Computed values

Fe2Ir2Rh2Pt3 (Cm) by PBEsol+SOC (remark: not the ground state) → calculated band gap 0.00 eV
tilasite (CaMg(AsO4)F) by DFT (r2SCAN) → E above hull 0.0 meV/atom, E_coh 5.09 eV atom⁻¹, D_calc 3.80 g cm⁻³; vs experiment: density 3.77 g/cm³ (tilasite, single crystal)
VPdS2 (P-6m2) by DFT-PBEsol → formation energy from the elements -0.82 eV atom⁻¹
KV5S8 (Cm) by DFT (r2SCAN) → √⟨u²⟩ per Cartesian component for K at 298 K 0.150 Å, √⟨u²⟩ per Cartesian component for V at 298 K 0.081 Å, √⟨u²⟩ per Cartesian component for S at 298 K 0.081 Å
TaMnGa (Imma) by DFT (r2SCAN) → density of states at the Fermi energy 0.31 per eV per atom
TaV7 (I4/mmm), +4.5% shear strain between [001] and [100] by DFT (r2SCAN) (remark: doubtful) → strain energy 0.961 meV/atom
Na3Tl3VBr8 (R-3m) by r²SCAN+U+rVV10 → size of the spin moment per vanadium atom with spin-orbit interaction included 2.62 Bohr magnetons, net spin moment with SOC 3.00 μB per formula unit
SnSiSe3 (P-31m) by r²SCAN+rVV10 → ε2 at 0.5 eV excluding the intraband (Drude) term 12, ε2 at 0.75 eV excluding the intraband (Drude) term 5.2, ε2 at 1 eV excluding the intraband (Drude) term 0.08, ε2 at 1.25 eV excluding the intraband (Drude) term 0.39, ε2 at 1.5 eV excluding the intraband (Drude) term 1.3, ε2 at 2 eV excluding the intraband (Drude) term 5.2
ScSiSe3 (R-3) by r²SCAN + spin-orbit coupling (remark: The undoped crystal's own electrons and holes change the coefficient by 10 μV/K or more up to 10¹⁸ per cm³ at 900 K, and the second set's often at heavier doping and lower temperature too. Those values hang on the gap, and on giving electrons and holes the same relaxation time. r2SCAN usually makes a gap too narrow. HSE06 gives these bands a gap of 2.02 eV) → intrinsic a-axis thermopower at 900 K -571 μV K⁻¹, intrinsic Seebeck coefficient along the c axis at 900 K 957 μV K⁻¹
SrVN2 (P2_1/c) by DFT (r2SCAN) → me* (DOS) 1.6 m₀, conduction band effective density of states Nc at room temperature 4.9e+19 cm⁻³, energy difference between the first and second conduction bands 0.33 eV, hole mass 3.6 m₀, mdh* 9.7 m₀, effective density of states for holes at room temperature 7.5e+20 cm⁻³
Mg2Ni3Ir (P6_3/mmc) by DFT (r2SCAN) → bulk resistivity times mean free path along the axis where the product is largest 38.0 ×10⁻¹⁶ Ω m², degree of spin polarization of the current 3 %
AuGeAs2 (C2/m), at 20 GPa by hybrid DFT (HSE06) → lowest q = 0 optical phonon frequency ν_opt (minus sign if imaginary) 58.99 1/cm
RhTc2O6 (P42/mnm), neutral O vacancy, O-rich by DFT (r2SCAN) → defect formation energy 3.98 eV
Bi2GeTe4 (R-3m), holes in the valence band by HSE06 + spin-orbit coupling → S (300 K, doping 1e+18 cm⁻³) 219 μV K⁻¹, S (300 K, doping 1e+19 cm⁻³) 191 μV K⁻¹, S (300 K, doping 1e+20 cm⁻³) 117 μV K⁻¹, S (300 K, doping 1e+21 cm⁻³) 40 μV K⁻¹
cubic double perovskite Ba2MgWO6 by PBEsol, harmonic, on the crystal relaxed again in that → maximum Gamma-point phonon wavenumber with the LO-TO correction 806 1/cm
Sr2PtInO6 (P21/c) by DFT (r2SCAN) → elastic stiffness C11 221 GPa, elastic stiffness C12 134 GPa, elastic stiffness C13 122 GPa, elastic stiffness C22 210 GPa, elastic stiffness C23 106 GPa, elastic stiffness C33 247 GPa
o-HfO2 (Pca2_1), complex of Sr replacing Hf and Y replacing Hf by hybrid DFT (HSE06) (remark: the host may rearrange around Sr_Hf–Y_Hf(+1)) → total magnetic moment in charge state +1 2 Bohr magnetons
LaAgRuO4 (P21/c) by DFT (r2SCAN) → D_calc 7.20 g cm⁻³, formation energy with respect to competing phases 203 meV/atom, E_coh 5.24 eV atom⁻¹
Cu2CdGeSe3Te (Cm), -0.5% uniaxial strain along [010] by DFT (r2SCAN) → lowest q = 0 optical phonon frequency ν_opt (minus sign if imaginary) 45.63 1/cm
(0001)-oriented InNb3S6 surface (P6_3/mcm), outermost layer half a layer of In, subsurface 3 S by DFT (r2SCAN) → γ_surf 0.09 J/m²
Ni2Zn3Ge (Fd-3m) by Meep, on r²SCAN → WGP extinction ratio at 248 nm 26.7 dB, wire grid polarizer transmission (248 nm) 49 %
Cs2HgPo2 (C2/m), +1% uniaxial strain along [001] by DFT-PBEsol → a-axis length 16.88 Å, lattice parameter b 5.807 Å, c-axis length 5.331 Å, D_calc 5.729 g cm⁻³, avg. NN distance rNN 3.207 Å, minimum first-shell distance around Po 2.716 Å
YPtSiGe (Amm2), 1 + 1 superlattice by RPA@r²SCAN → formation energy from the elements -0.88 eV atom⁻¹
CsRb2Fe8Te8 (Immm) by DFT (r2SCAN) → modulus of rigidity 12 GPa, modulus of elasticity 31 GPa
NbRhCu (I4mm) by DFT (r2SCAN) → Drude plasma energy ħΩ_p 3.59 eV, rms electron group velocity at EF 3.03 ×10⁵ m/s, interconnect figure of merit ρλ 12.8 ×10⁻¹⁶ Ω m², lowest free-carrier plasma energy 3.24 eV, highest plasma frequency ωp in any direction 3.75 eV, ρλ product along the best axis 12.8 ×10⁻¹⁶ Ω m²
MgMnIr4Ga2 (P4/mmm) by DFT (r2SCAN) → density of states at the Fermi energy 0.37 per eV per atom
IrO2 on CdSe(0001) by DFT (r2SCAN) → interfacial energy σ 0.12 J/m²
Ca8PdIn2 (C2/m) by DFT (r2SCAN) → ε2 at 3 eV excluding the intraband (Drude) term 5.4, ε2 at 5 eV excluding the intraband (Drude) term 3.6
amorphous Si0.67P0.23Al0.1Ox by r²SCAN+rVV10 (remark: a learned potential made the glass; the cells have voids) → Cahill minimum lattice thermal conductivity at room temperature 1.0 W/(m K), Cahill-Pohl minimum thermal conductivity at high temperature 1.1 W/(m K), longitudinal elastic wave speed 5.48 km s⁻¹, vT 3.38 km s⁻¹
MnSn5Cl12 (C2/m) by r²SCAN+U+rVV10 → net magnetization 0.28 μB/atom
SrCo3Si7 (R-3c) by DFT (r2SCAN) → mean interband ε″ (800–2500 nm) 19
C10H18N2NiO8 (P2_1/c) by r²SCAN+rVV10 → saturation magnetisation μ_0M_s 0.067 T